DFT results

alpha-quartz germania
functional: a fit to the RPA's screening (on r2SCAN's bands)
inverse screening length: 1.36 Å⁻¹